DFT (r2SCAN) run on Sc4InC2Bi (P-6m2) finished: mean interband ε2 from 800 to 2500 nm = 25
DFT (r2SCAN) run on CaPd6Ag5 (Immm) finished: mean interband ε2 from 800 to 2500 nm = 19
DFT (r2SCAN) run on LaPtSi2 (Cmcm) finished: mean interband ε2 from 800 to 2500 nm = 27
DFT (r2SCAN) run on Sc2AuGe2 (P4/mbm) finished: mean interband ε2 from 800 to 2500 nm = 23
r2SCAN+rVV10 run on Y2GaBi (Cmcm) finished: mean interband ε2 from 800 to 2500 nm = 16
r2SCAN+rVV10 run on NbNi2TeSe2 (P2_1/m) finished: mean interband ε2 from 800 to 2500 nm = 14
DFT (r2SCAN) run on MoPd5Pt2 (Pbam) finished: mean interband ε2 from 800 to 2500 nm = 86
DFT (r2SCAN) run on Ag3Au4Al2 (C2/m) finished: mean interband ε2 from 800 to 2500 nm = 29
DFT (r2SCAN) run on HfNiRhPd (Pmmm) finished: mean interband ε2 from 800 to 2500 nm = 19
DFT (r2SCAN) run on VCoAl5 (P4/mmm) finished: mean interband ε2 from 800 to 2500 nm = 30
DFT (r2SCAN) run on HfSn2 (Fddd) finished: mean interband ε2 from 800 to 2500 nm = 30
DFT (r2SCAN) run on LaMgPtAl (Cmc2_1) finished: mean interband ε2 from 800 to 2500 nm = 36
DFT (r2SCAN) run on Zr2Ru5AlSi2 (P4/mbm) finished: mean interband ε2 from 800 to 2500 nm = 14
DFT (r2SCAN) run on Sc2Zr3Zn2 (R3m) finished: mean interband ε2 from 800 to 2500 nm = 45
DFT (r2SCAN) run on LaRhZn (Pnma) finished: mean interband ε2 from 800 to 2500 nm = 38
DFT (r2SCAN) run on MgZnGe (P4/nmm) finished: mean interband ε2 from 800 to 2500 nm = 9.7
DFT (r2SCAN) run on Y3Pt7Cu2 (R-3m) finished: mean interband ε2 from 800 to 2500 nm = 49
DFT (r2SCAN) run on LaNbRuGe2 (I-4m2) finished: mean interband ε2 from 800 to 2500 nm = 29
DFT (r2SCAN) run on Ca2AgZn4Ge3 (P-4m2) finished: mean interband ε2 from 800 to 2500 nm = 16
DFT (r2SCAN) run on NdPtSn (P-62m) finished: mean interband ε2 from 800 to 2500 nm = 20
DFT (r2SCAN) run on V5Si (Cmmm) finished: mean interband ε2 from 800 to 2500 nm = 49
DFT (r2SCAN) run on TiMo4Al (C2/m) finished: mean interband ε2 from 800 to 2500 nm = 42
DFT (r2SCAN) run on YNi2Ga3 (Cmcm) finished: mean interband ε2 from 800 to 2500 nm = 30
DFT (r2SCAN) run on Zr6NiZn2 (P-62m) finished: mean interband ε2 from 800 to 2500 nm = 41